Q: What does MACE-MPA-0 (machine-learned potential) give for YSn2 (Fd-3m)?
A: The volume of the unit cell is 664.2 Å³, the number of atoms in the cell is 24 and the volume per atom is 27.67 Å³.

Task: estimate the SevenNet-0 (machine-learned potential) result for BiLa$_2$O$_6$Ti (#146).
Answer: volume of the unit cell (hexagonal axes, Z = 3) 486.5 Å³ and volume per atom 16.22 Å³

Q: What does DFT (r2SCAN) give for CsMoO$_4$Rb (#156)?
A: The volume of the unit cell (Z = 2) is 310.9 Å³ and the volume per atom is 22.21 Å³.

Task: estimate the DFT (PBEsol) result for CdSn$_2$Sr (#38).
Answer: volume of the unit cell 236.3 Å³, number of formula units Z 2 and volume per atom 29.54 Å³

Q: What does DFT (r2SCAN) give for NaTaO3 (R-3)?
A: The volume of the unit cell (hexagonal axes) is 384.7 Å³, the number of atoms in the cell is 30 and the volume per atom is 12.82 Å³.

Q: What does DFT (r2SCAN) give for MgV2Se4 (C2/m)?
A: The volume of the unit cell is 268.4 Å³ and the number of formula units Z is 2.

Task: estimate the r2SCAN+rVV10 result for CMgN$_2$ (#58).
Answer: volume of the unit cell 82.80 Å³ and number of formula units Z 2

Task: estimate the rev-vdW-DF2 result for GaInSSe (#186).
Answer: volume of the unit cell 206.6 Å³ and number of formula units Z 2

Q: What does DFT (PBEsol) give for K4Ca4As3P (I4mm)?
A: The volume of the unit cell is 764.8 Å³ and the number of formula units Z is 2.

Task: estimate the DFT (r2SCAN) result for AlCo$_2$Zr$_2$ (#71).
Answer: volume of the unit cell 159.0 Å³, number of formula units Z 2 and volume per atom 15.90 Å³

Q: What does DFT (r2SCAN) give for CuGePd (#12)?
A: The volume of the unit cell is 172.7 Å³ and the number of atoms in the cell is 12.

Q: What does DFT (r2SCAN) give for In$_2$Pd$_8$Te (#123)?
A: The volume of the unit cell (11 atoms) is 186.1 Å³.